First-principles data

formula & space group & theory & net moment per formula unit [μB] \\
\hline
hexagonal InGa$_{3}$Te$_{4}$ & #186 & r2SCAN+rVV10 & 0.00 \\